compound & space group & method & result \\
\hline
UBa₂K₃Te₆ & C2/m & r2SCAN+rVV10 & potassium 3p occupation number per atom 6.0; centroid of the occupied K 3p PDOS (E$_{VBM}$ = 0) -13.42 eV; barium 5p occupation number per atom 6.0; centroid of the occupied Ba 5p PDOS (E$_{VBM}$ = 0) -12.52 eV; uranium 6d occupation number per atom 2.6; uranium 5f occupation number per atom 2.9 \\
ScNi5Si2 & Immm & DFT-r2SCAN & scandium 3d occupation number per atom 1.9; normalized first moment of the occupied Sc 3d projected density of states about E$_{F}$ -2.44 eV; nickel 3d occupation number per atom 8.9; normalized first moment of the occupied Ni 3d projected density of states about E$_{F}$ -2.35 eV; silicon 3p occupation number per atom 3.1; normalized first moment of the occupied Si 3p projected density of states about E$_{F}$ -4.47 eV \\
Sc$_{2}$TiPd$_{3}$ & Cmmm & DFT-r2SCAN & scandium 3d occupation number per atom 1.7; normalized first moment of the occupied Sc 3d projected density of states about E$_{F}$ -2.26 eV; titanium 3d occupation number per atom 2.8; normalized first moment of the occupied Ti 3d projected density of states about E$_{F}$ -2.37 eV; palladium 4d occupation number per atom 9.2; normalized first moment of the occupied Pd 4d projected density of states about E$_{F}$ -3.80 eV \\
BaAlGeH & P3m1 & DFT-r2SCAN & germanium 4p occupation number per atom 3.6; centroid of the occupied Ge 4p PDOS (E$_{VBM}$ = 0) -1.45 eV; hydrogen 1s occupation number per atom 1.3; centroid of the occupied H 1s PDOS (E$_{VBM}$ = 0) -4.36 eV \\
Na$_{4}$Yb$_{2}$SiP$_{4}$ & Cc & DFT-r2SCAN & ytterbium 5d occupation number per atom 1.7; ytterbium 4f occupation number per atom 13.9; silicon 3p occupation number per atom 2.4; phosphorus 3p occupation number per atom 4.2; normalized first moment of the occupied P 3p projected density of states about E$_{F}$ -3.21 eV \\
MnNi4Zn3 & R-3m & DFT-r2SCAN & manganese 3d occupation number per atom 5.7; normalized first moment of the occupied Mn 3d projected density of states about E$_{F}$ -2.92 eV; nickel 3d occupation number per atom 9.0; normalized first moment of the occupied Ni 3d projected density of states about E$_{F}$ -2.08 eV; zinc 3d occupation number per atom 10; normalized first moment of the occupied Zn 3d projected density of states about E$_{F}$ -7.42 eV \\
Sr$_{3}$BiI$_{3}$ & Pm-3m & r2SCAN+rVV10 & bismuth 6s occupation number per atom 1.8; centroid of the occupied Bi 6s PDOS (E$_{VBM}$ = 0) -9.48 eV; bismuth 6p occupation number per atom 5.1; centroid of the occupied Bi 6p PDOS (E$_{VBM}$ = 0) -0.84 eV; iodine 5p occupation number per atom 5.7; centroid of the occupied I 5p PDOS (E$_{VBM}$ = 0) -3.58 eV \\
HfZrMoNi & F-43m & DFT-r2SCAN & nickel 3d occupation number per atom 8.8; normalized first moment of the occupied Ni 3d projected density of states about E$_{F}$ -2.15 eV \\
Sc$_{6}$NiSn$_{2}$ & P-62m & DFT-r2SCAN & tin 5p occupation number per atom 3.4; normalized first moment of the occupied Sn 5p projected density of states about E$_{F}$ -2.56 eV \\
Sc$_{3}$CBi & Cmmm & DFT-r2SCAN & bismuth 6p occupation number per atom 3.9; normalized first moment of the occupied Bi 6p projected density of states about E$_{F}$ -3.48 eV \\
BaAuSn$_{2}$As & Cmcm & r2SCAN+rVV10 & tin 5p occupation number per atom 2.6; normalized first moment of the occupied Sn 5p projected density of states about E$_{F}$ -3.63 eV; arsenic 4s occupation number per atom 1.7; normalized first moment of the occupied As 4s projected density of states about E$_{F}$ -10.19 eV; arsenic 4p occupation number per atom 4.3; normalized first moment of the occupied As 4p projected density of states about E$_{F}$ -2.03 eV \\
LaSc$_{2}$Zn$_{3}$ & P4/mmm & DFT-r2SCAN & zinc 3d occupation number per atom 9.9; normalized first moment of the occupied Zn 3d projected density of states about E$_{F}$ -7.21 eV \\
SnGeTe$_{3}$ & P-31m & r2SCAN+rVV10 & tin 5s occupation number per atom 1.7; normalized first moment of the occupied Sn 5s projected density of states about E$_{F}$ -6.51 eV; tin 5p occupation number per atom 2.1; germanium 4s occupation number per atom 1.4; normalized first moment of the occupied Ge 4s projected density of states about E$_{F}$ -9.73 eV; germanium 4p occupation number per atom 2.6 \\
CaCuNiF$_{6}$ & P4$_{2}$nm & r2SCAN+U & copper 3d occupation number per atom 9.1; centroid of the occupied Cu 3d PDOS (E$_{VBM}$ = 0) -3.09 eV; nickel 3d occupation number per atom 8.1; centroid of the occupied Ni 3d PDOS (E$_{VBM}$ = 0) -1.85 eV; fluorine 2p occupation number per atom 5.8; centroid of the occupied F 2p PDOS (E$_{VBM}$ = 0) -3.03 eV \\
YbAgAuSi$_{2}$ & I-4m2 & DFT-r2SCAN & gold 5d occupation number per atom 9.6; normalized first moment of the occupied Au 5d projected density of states about E$_{F}$ -5.57 eV; silicon 3p occupation number per atom 3.1; normalized first moment of the occupied Si 3p projected density of states about E$_{F}$ -3.73 eV \\
Mg$_{2}$Ir$_{2}$P & P4/mbm & DFT-r2SCAN & iridium 5d occupation number per atom 8.3; normalized first moment of the occupied Ir 5d projected density of states about E$_{F}$ -3.68 eV; phosphorus 3p occupation number per atom 3.7; normalized first moment of the occupied P 3p projected density of states about E$_{F}$ -6.08 eV \\
HfZnGa & C2/m & DFT-r2SCAN & gallium 4p occupation number per atom 2.8; normalized first moment of the occupied Ga 4p projected density of states about E$_{F}$ -3.37 eV \\
C$_{14}$H$_{11}$NO$_{4}$S & P-1 & r2SCAN+rVV10 & nitrogen 2p occupation number per atom 3.6; centroid of the occupied N 2p PDOS (E$_{VBM}$ = 0) -3.82 eV; sulfur 3p occupation number per atom 1.6; centroid of the occupied S 3p PDOS (E$_{VBM}$ = 0) -7.75 eV \\
Mg$_{2}$Pd$_{4}$BiSb & R-3m & DFT-r2SCAN & palladium 4d occupation number per atom 9.5; normalized first moment of the occupied Pd 4d projected density of states about E$_{F}$ -3.21 eV; bismuth 6s occupation number per atom 1.8; normalized first moment of the occupied Bi 6s projected density of states about E$_{F}$ -11.33 eV; bismuth 6p occupation number per atom 3.7; normalized first moment of the occupied Bi 6p projected density of states about E$_{F}$ -3.87 eV \\
Hf$_{5}$Sn$_{3}$N & P6$_{3}$/mcm & DFT-r2SCAN & nitrogen 2p occupation number per atom 4.1; normalized first moment of the occupied N 2p projected density of states about E$_{F}$ -4.99 eV \\
BaSrSiO4 & P21/m & DFT-r2SCAN & barium 5p occupation number per atom 5.9; centroid of the occupied Ba 5p PDOS (E$_{VBM}$ = 0) -10.42 eV; silicon 3p occupation number per atom 0.9; centroid of the occupied Si 3p PDOS (E$_{VBM}$ = 0) -3.15 eV; oxygen 2p occupation number per atom 5.3; centroid of the occupied O 2p PDOS (E$_{VBM}$ = 0) -1.63 eV \\
La2(CN2)3 & C2/m & DFT-r2SCAN & nitrogen 2p occupation number per atom 3.8; centroid of the occupied N 2p PDOS (E$_{VBM}$ = 0) -3.08 eV \\
Ba$_{4}$PS$_{2}$ & Cmcm & r2SCAN+rVV10 & barium 5p occupation number per atom 6.0; normalized first moment of the occupied Ba 5p projected density of states about E$_{F}$ -14.28 eV; phosphorus 3p occupation number per atom 4.9; normalized first moment of the occupied P 3p projected density of states about E$_{F}$ -1.91 eV; sulfur 3p occupation number per atom 5.5; normalized first moment of the occupied S 3p projected density of states about E$_{F}$ -3.67 eV \\
ZrRhPdAl & F-43m & DFT-r2SCAN & zirconium 4d occupation number per atom 2.9; normalized first moment of the occupied Zr 4d projected density of states about E$_{F}$ -3.23 eV; rhodium 4d occupation number per atom 8.4; normalized first moment of the occupied Rh 4d projected density of states about E$_{F}$ -2.96 eV; palladium 4d occupation number per atom 9.2; normalized first moment of the occupied Pd 4d projected density of states about E$_{F}$ -4.06 eV \\